Simulation summary

When KCrSnO4 in Pm is calculated with r2SCAN, the volume is 15 Å³/atom.